Computed values

Within r2SCAN meta-GGA, tetragonal Y3InO (I4/mmm, tetragonal) is found to have an In-site Vzz of 2.86 ×10²¹ V/m², an EFG asymmetry (In) of 0.00, a magnitude of CQ(In) of 53.5 MHz, a frequency of the uppermost In NQR line of 8.91 MHz, an O-site Vzz of -3.35 ×10²¹ V/m² and an EFG asymmetry (O) of 0.00. monoclinic Li2V2(PO4)3 was studied in HSE06 hybrid DFT, where its maximum absolute local magnetic moment on V (atomic-sphere integration) equals 1.52 μ_B. Within r2SCAN meta-GGA, tetragonal Mn4Ni15Zn (P4/mmm, tetragonal) is found to have a Fermi-level DOS projected onto Mn 3d orbitals (per eV per Mn atom) of 0.22, a Fermi-level DOS projected onto Ni 3d orbitals (per eV per Ni atom) of 0.48 and a Fermi-level DOS projected onto Zn 3d orbitals (per eV per Zn atom) of 0.024. tetragonal CmTe2 (P4/nmm, tetragonal) was studied in r²SCAN+rVV10, where its magnitude of the Cm spin magnetic moment with spin-orbit coupling equals 6.72 μ_B. A random mixed crystal of Mn0.75Ni0.25O (Fm-3m, cubic) was studied in r²SCAN+U, where its volume equals 10.5 Å3/atom. triclinic C15H11FO (P-1, triclinic) was studied in r²SCAN+rVV10, where its calculated band gap equals 2.42 eV. TlCr5S8 (C2/m) was studied in r2SCAN meta-GGA, where its stiffness matrix element C46 equals 10.1 GPa. tetragonal ZnTiN2 (I-42d, tetragonal) was studied in MACE-MPA-0 (machine-learned potential), where its c44 equals 88.31 GPa, its Voigt-Reuss-Hill Poisson ratio ν_VRH equals 0.335, its aggregate compressional wave velocity VP equals 6.858 km/s, its polycrystalline transverse sound velocity equals 3.414 km/s and its Debye temperature from elastic wave velocities equals 494.0 K.